Computed values

r2SCAN run on ordered Ta1.8Nb0.2O5 [I-4] finished: elastic tensor component C16 = -55.1 GPa